Calculated properties

Rh2O2F3 (space group C2/c) was studied in DFT-r2SCAN, where its occupation n_4d per Rh atom equals 7.0, its occupied Rh 4d band centre relative to EF equals -3.25 eV, its occupation n_2p per O atom equals 4.7, its occupied O 2p band centre relative to EF equals -5.04 eV, its occupation n_2p per F atom equals 5.5 and its occupied F 2p band centre relative to EF equals -5.05 eV.

BaYZn4 (space group C2/m) was studied in PET-OMat-S (machine-learned potential), where its atomic volume equals 24.2 A^3/atom.

Within r2SCAN shifted to the HSE06 gap, orthorhombic NaSmSiO4 (space group Pnma, no. 62) is found to have an index of refraction along a at a wavelength of 589 nm of 1.72, a real part of the refractive index for E ∥ b at 589 nm of 1.70 and a refractive index n in the crystallographic c direction at λ = 589 nm of 1.68.

a-In0.58Sn0.42O1.71 was studied in r2SCAN+rVV10 (remark: a learned potential made the glass; this method failed its lab check; its conductivities tend to be low), where its Allen-Feldman thermal conductivity at 100 K equals 0.436 W m⁻¹ K⁻¹, its Allen-Feldman thermal conductivity at 150 K equals 0.577 W m⁻¹ K⁻¹, its Allen-Feldman thermal conductivity at 200 K equals 0.676 W m⁻¹ K⁻¹, its Allen-Feldman thermal conductivity at 250 K equals 0.745 W m⁻¹ K⁻¹, its Allen-Feldman thermal conductivity at 400 K equals 0.851 W m⁻¹ K⁻¹ and its Allen-Feldman thermal conductivity at 500 K equals 0.882 W m⁻¹ K⁻¹.